Computed values

Q: What does r²SCAN give for Y6Rh5Pd (Cmmm, #65)?
A: The unit cell volume is 483.9 Å³, the number of atoms in the cell is 24 and the volume per atom is 20.16 Å³.

Task: estimate the GGA-PBEsol result for Li2SrO2 (P-3m1).
Answer: unit cell volume (Z = 1) 59.04 Å³ and volume per atom 11.81 Å³

Task: estimate the MACE-MPA-0+D3(BJ) (machine-learned potential) result for ScGaAl2O6 (R3, #146).
Answer: unit cell volume (hexagonal axes) 288.3 Å³, number of formula units Z 3 and volume per atom 9.610 Å³

Task: estimate the PET-OMAD-S+D3(BJ) (machine-learned potential) result for LiAlCl2Br2 (Cm, #8).
Answer: unit cell volume 254.8 Å³, number of formula units Z 2 and volume per atom 21.24 Å³

Task: estimate the r2SCAN+rVV10 result for BiSc2AlTe5 (Pm, #6).
Answer: unit cell volume 1689 Å³ and number of formula units Z 6

Q: What does r²SCAN give for HfNi2P2 (P-3m1)?
A: The unit cell volume (Z = 1) is 70.19 Å³ and the volume per atom is 14.04 Å³.

Q: What does r²SCAN give for BaGaSn2 (I4/mmm, #139)?
A: The unit cell volume (Z = 4) is 504.0 Å³.

Task: estimate the GGA-PBEsol result for InGa2PAs2 (Imm2, #44).
Answer: unit cell volume (Z = 2) 287.8 Å³

Q: What does GGA-PBEsol give for Li2TlSbO4 (I-42m, #121)?
A: The unit cell volume (16 atoms) is 226.9 Å³.

Q: What does r2SCAN+rVV10 give for Li4Pb7 (Immm)?
A: The unit cell volume (22 atoms) is 552.9 Å³.

Q: What does LDA give for TiPtS4 (P2/m, #10)?
A: The unit cell volume is 105.1 Å³ and the number of formula units Z is 1.

Q: What does r²SCAN give for Na2S2O7 (P-1)?
A: The unit cell volume is 279.0 Å³ and the number of atoms in the cell is 22.

Task: estimate the r2SCAN+rVV10 result for PI3 (P63cm).
Answer: unit cell volume 316.4 Å³ and number of formula units Z 2

Q: What does LDA give for NaAgCdPbO4 (I-4, #82)?
A: The unit cell volume (Z = 2) is 259.3 Å³ and the volume per atom is 16.20 Å³.

Task: estimate the SOGGA result for Li2MgHgSb2 (P-4m2).
Answer: unit cell volume 143.4 Å³ and number of formula units Z 1

Task: estimate the GGA-PBE result for Hf3P2S3 (P-62m, #189).
Answer: unit cell volume 156.2 Å³, number of formula units Z 1 and volume per atom 19.53 Å³

Task: estimate the HSE result for NaLiZnSiSe4 (Pc, #7).
Answer: unit cell volume 400.9 Å³ and number of atoms in the cell 16

Task: estimate the r²SCAN result for La8MgCo2 (C2/m).
Answer: unit cell volume 699.4 Å³, number of atoms in the cell 22 and volume per atom 31.79 Å³

Task: estimate the r²SCAN result for Fe3Ga2Al6 (P-1, #2).
Answer: unit cell volume 304.5 Å³ and number of formula units Z 2

Q: What does r²SCAN give for Ti4As3 (I-43d, #220)?
A: The unit cell volume is 450.0 Å³, the number of atoms in the cell is 28 and the volume per atom is 16.07 Å³.

Task: estimate the GGA-PBEsol result for Zn2SSe (R3m, #160).
Answer: unit cell volume (hexagonal axes) 248.4 Å³, number of formula units Z 3 and volume per atom 20.70 Å³

Q: What does r²SCAN give for Rb2TcCl2F4 (C2/m, #12)?
A: The unit cell volume (18 atoms) is 380.9 Å³.

Task: estimate the MACE-MPA-0 (machine-learned potential) result for Ca2PbSnO6 (C2/m).
Answer: unit cell volume (Z = 2) 275.5 Å³ and volume per atom 13.78 Å³

Q: What does r²SCAN give for Gd2Ir2Cu (Immm, #71)?
A: The unit cell volume is 197.6 Å³ and the number of formula units Z is 2.

Task: estimate the r²SCAN result for Ba2IrO6 (Fm-3m).
Answer: unit cell volume (Z = 4) 546.5 Å³ and volume per atom 15.18 Å³

Q: What does r2SCAN+U give for CoCrO(AsO4) (C2/c, #15)?
A: The unit cell volume (Z = 4) is 371.2 Å³.

Q: What does PW91 give for HfGa2 (P6/mmm, #191)?
A: The unit cell volume (Z = 1) is 52.92 Å³.

Q: What does GGA-PBEsol give for HfSnSi2O8 (Immm)?
A: The unit cell volume is 240.8 Å³, the number of atoms in the cell is 24 and the volume per atom is 10.03 Å³.

Q: What does r2SCAN+D3(BJ) give for Pt2SeS3 (P-3m1, #164)?
A: The unit cell volume is 231.0 Å³ and the number of formula units Z is 2.

Q: What does MACE-MPA-0 (machine-learned potential) give for LuBiAl2O6 (P4/mmm, #123)?
A: The unit cell volume (Z = 1) is 104.4 Å³ and the volume per atom is 10.44 Å³.

Q: What does rVV10 give for Zr5Ge3 (P63/mcm)?
A: The unit cell volume (16 atoms) is 325.0 Å³ and the volume per atom is 20.31 Å³.

Task: estimate the r2SCANh result for ordered LiMg0.5Zn0.5P (I-42d, #122).
Answer: unit cell volume 400.3 Å³ and number of atoms in the cell 24